Computed values

* C$_{18}$H$_{18}$S$_{4}$ (P2$_{1}$/c): r²SCAN+rVV10 effective electron mass in the b direction 6.5 mₑ, m$_{e}$* (7° from c*) 11 mₑ, effective mass of electrons at an angle of 7° to the crystallographic a axis 17 mₑ
* BaPbTc$_{2}$O$_{8}$ (C2/m): HSE06 hybrid DFT max abs(m) in Tc atomic spheres 0.42 μB, max abs(m) in O atomic spheres 0.10 μB
* Ba3Ru(CN)3 (P63/m): r2SCAN meta-GGA mean atoms-in-molecules (AIM) basin volume for Ba 28.1 Å³, mean atoms-in-molecules (AIM) basin volume for Ru 27.7 Å³, mean atoms-in-molecules (AIM) basin volume for C 11.1 Å³, mean atoms-in-molecules (AIM) basin volume for N 20.9 Å³
* CsLiTiCl$_{6}$ (P312): r²SCAN+rVV10 conduction-band effective mass parallel to the ab plane 7.8 mₑ, electron mass parallel to the c-axis 42 mₑ